Simulation summary

[r²SCAN+rVV10] hexagonal Si3N4(10-10)/fcc Al(110), which rearranged (remark: an idealized interface; this method failed its lab check): relaxed-ion interfacial 1/C = 0.2 m²/F, interface contribution to EOT (relaxed ions) = 0.1 angstrom
[r²SCAN+rVV10] P42/nmc ZrO2(001) on Im-3m Ta(100) (remark: an idealized interface; this method failed its lab check): relaxed-ion interfacial 1/C = -0.7 m²/F, interface contribution to EOT (relaxed ions) = -0.2 angstrom
[r²SCAN+rVV10] orthorhombic YAlO3(001)/bcc Mo(110) (remark: an idealized interface; this method failed its lab check): relaxed-ion interfacial 1/C = -0.5 m²/F, interface contribution to EOT (relaxed ions) = -0.2 angstrom